Simulation summary

r2SCAN run on V6WCr2 in P-1, No. 2 finished: Fermi-level DOS projected onto V 3d orbitals (per eV per V atom) = 1.03, Fermi-level DOS projected onto W 5d orbitals (per eV per W atom) = 0.45, Fermi-level DOS projected onto Cr 3d orbitals (per eV per Cr atom) = 0.59